According to RPBE, a (001) slab of Ca3Zn4 (Immm, #71) has a DFT-RPBE adsorption energy Ead of molecularly adsorbed N2 of -0.16 eV.